Simulation summary

Cu2InO4Sc (P-3m1, No. 164) by r²SCAN → vibrational Helmholtz free energy at 50 K 60 meV/atom, vibrational Helmholtz free energy at 100 K 57 meV/atom, vibrational Helmholtz free energy at 200 K 46 meV/atom, vibrational Helmholtz free energy at 298 K 26 meV/atom, vibrational Helmholtz free energy at 600 K -71 meV/atom, vibrational Helmholtz free energy at 1000 K -257 meV/atom
Sr4Sb2S (I4/mmm) by r2SCAN+SOC → volume per atom 36.9 Å^3/atom
Ga5Lu3O12 garnet, O self-interstitial (O_i) by r2SCAN with HSE06 band edges → number of unpaired electrons per defect of charge +2 0.00, number of unpaired electrons per defect of charge +1 1, number of unpaired electrons per defect of charge 0 0.00, number of unpaired electrons per defect of charge -2 0.00
Hf3Se (I-4, No. 82), (100) facet, 10.8 Å thick film by MVS → density of states N(E) averaged over approximately E_F ± 0.2 eV 0.741 states/eV per atom
Ga3Ru (P42/mnm, No. 136), (100) facet, top layer half a plane of Ga, then RuGa2, from the bulk band edges by HSE → surface ionisation energy 4.84 eV
NaLi2BiBr6 (R-3), +0.75% biaxial strain in the (0001) plane by GGA-PBEsol → min. optical phonon freq. at Γ (imag. as negative) 48.18 cm-1, direction-averaged optical dielectric constant 3.801, mean long-wavelength refractive index 1.950, optical birefringence (extraordinary minus ordinary) -0.225
AuP2 (Cmmm, No. 65) by r²SCAN → real relative permittivity (n² − k²) at 633 nm -1.4, ε_2 at 633 nm 10
Zn6Ga2Al (P-1) by r²SCAN → absorptive part of the interband relative permittivity at 0.5 eV 162, absorptive part of the interband relative permittivity at 0.75 eV 78, absorptive part of the interband relative permittivity at 1 eV 41, absorptive part of the interband relative permittivity at 1.25 eV 35, absorptive part of the interband relative permittivity at 1.5 eV 30, absorptive part of the interband relative permittivity at 2 eV 25
AuMgPt2 (P4/mmm, No. 123) by r²SCAN → platinum 5d occupation number per atom 9.2, centroid of the occupied Pt 5d PDOS (E_F = 0) -2.72 eV, gold 5d occupation number per atom 9.7, centroid of the occupied Au 5d PDOS (E_F = 0) -4.56 eV
AsCa4OP (I4mm, No. 107), mobile electrons by HSE06 with spin–orbit coupling → max. power factor/τ (T = 300 K) 2.8 ×10¹⁰ W/(m K² s), max. power factor/τ (T = 600 K) 7.3 ×10¹⁰ W/(m K² s), max. power factor/τ (T = 900 K) 13 ×10¹⁰ W/(m K² s)
N3Sc2Y (P-3m1, No. 164), T = 300 K by r²SCAN → median free path of the heat carriers 40 nm, v_median of heat-carrying phonons 4.6 km s⁻¹, median relaxation time of heat-carrying phonons 9.8 ps
NiO5Sr3 (I4/mmm, No. 139) by r2SCAN+U → formation energy from the elements -2.18 eV atom⁻¹
Cr8FeMg3O16 (P1, No. 1) by r2SCAN+U → C11 293 GPa, C12 139 GPa, C13 125 GPa, C22 306 GPa, C23 126 GPa, C33 317 GPa
Y2HfO5 (Cmcm) by r²SCAN → shear modulus 51 GPa, Young's modulus of elasticity 139 GPa
Cu3Pt4Rh (I4/mmm, No. 139) by r²SCAN → ħω_p (intraband, unscreened) 4.52 eV, unscreened plasma energy (minimum over polarisation directions) 3.49 eV, lowest bulk plasmon energy 22.70 eV, −ε_1/ε_2 at 633 nm 0.69, solar absorptance of an opaque sample 26 %, luminous transmittance of a 10 nm thick film 17 %
ClF2Pd (P1, No. 1) by r²SCAN → formation energy from the elements -1.14 eV atom⁻¹